Simulation summary

According to optB86b-vdW, L12 Cu3Ag [Pm-3m] has a density of states within about 0.2 eV of the Fermi level of 0.308 states/eV per atom, a shear modulus (Hill average) of 45.58 GPa, a Young's modulus (Hill average) of 122.9 GPa, an elastic constant C11 of 167.8 GPa, an elastic constant C12 of 118.9 GPa and an elastic constant C44 of 69.10 GPa. At the hybrid DFT (HSE06) level, BaPt2Al2 [I4/mmm] shows a density of states within about 0.2 eV of the Fermi level of 0.380 states/eV per atom. According to hybrid DFT (HSE06), Ta3Zr2CN4 [P3m1] (on the lattice of Ta3Nb2CN4) has a density of states within about 0.2 eV of the Fermi level of 0.379 states/eV per atom. According to SOGGA, Ta4SnC2As [P-6m2] has a density of states within about 0.2 eV of the Fermi level of 0.389 states/eV per atom. At the hybrid DFT (HSE06) level, Ta3Ru [Fm-3m] shows a density of states within about 0.2 eV of the Fermi level of 0.548 states/eV per atom and a mean Fermi velocity of 5.482 10⁵ m/s. According to MS-B86bl, BaCa4Cd [P4/mmm] (+3% isotropic strain within the (001) plane) has a density of states within about 0.2 eV of the Fermi level of 1.012 states/eV per atom and a mean in-plane stress, positive in tension of 0.840 GPa. According to DFT (r2SCAN), Cu3Ag3Sn2Bi2 [Pm] (remark: doubtful) has a density of states within about 0.2 eV of the Fermi level of 0.381 states/eV per atom. According to HISS, HfV6Mn2 [C2/m] has a density of states within about 0.2 eV of the Fermi level of 0.505 states/eV per atom. According to r2SCAN+rVV10, NiCuAl2 [Cmme] has a density of states within about 0.2 eV of the Fermi level of 0.292 states/eV per atom. At the HSE12s level, Sc3Pt4In [R-3m] shows a density of states within about 0.2 eV of the Fermi level of 0.382 states/eV per atom. According to SCAN+rVV10, Al8Pb [I4/mmm] has a density of states within about 0.2 eV of the Fermi level of 0.393 states/eV per atom. At the DFT-PBEsol level, Mg2Nb2Zr [I4/mmm] (on the lattice of Mg2Hf2Zr) shows a density of states within about 0.2 eV of the Fermi level of 1.452 states/eV per atom. At the LAK level, Ag [Fm-3m] (-1.5% biaxial strain in the (111) plane) shows a density of states within about 0.2 eV of the Fermi level of 0.271 states/eV per atom and a mean Fermi velocity of 14.50 10⁵ m/s. At the DFT-PBEsol level, TiPt5P [P4/mmm] (+0.75% shear strain between [110] and [001]) shows a density of states within about 0.2 eV of the Fermi level of 0.609 states/eV per atom, an energy relative to the unstrained cell of 0.171 meV/atom and a shear stress of 0.488 GPa. According to DFT (r2SCAN), TaPtS4 [P2/m] (in the VPtS4 lattice) has a density of states within about 0.2 eV of the Fermi level of 0.546 states/eV per atom. According to DFT-PBEsol, the (11-20) face of Mn2Co2SiGe [P-6m2] (t_film = 7.9 Å) has a density of states within about 0.2 eV of the Fermi level of 0.881 states/eV per atom, a spin polarisation near the Fermi level of -6.20 % and a largest spin moment on one atom of 2.644 μB.